Q: What does r2SCAN give for Fe2CoNiN [P4/mmm]?
A: The cell volume V (5 atoms) is 52.85 Å³.

Q: What does PBEsol give for rock-salt NaBr?
A: The cell volume V (Z = 4) is 207.0 Å³.

Task: estimate the r2SCAN result for Ga4AuIr3Ca2 [P-4m2, No. 115].
Answer: cell volume V (Z = 1) 184.1 Å³

Q: What does r2SCAN give for Sr3WN3 [P63/m]?
A: The cell volume V (Z = 2) is 291.6 Å³ and the volume per atom is 20.83 Å³.

Task: estimate the r²SCAN+rVV10 result for InSbSe2Te [P3m1, No. 156].
Answer: cell volume V 141.2 Å³ and number of atoms in the cell 5

Q: What does SevenNet-0 (machine-learned potential) give for LaSb2O4I [P4/mmm, No. 123]?
A: The cell volume V (8 atoms) is 150.4 Å³ and the volume per atom is 18.80 Å³.

Task: estimate the r2SCAN result for Nb2Pt7 [C2/m].
Answer: cell volume V 292.2 Å³, number of atoms in the cell 18 and volume per atom 16.23 Å³

Q: What does rigid-ion Morse (force field) give for SnSiO4 [Pmn2_1, No. 31]?
A: The cell volume V is 121.5 Å³, the number of atoms in the cell is 12 and the volume per atom is 10.12 Å³.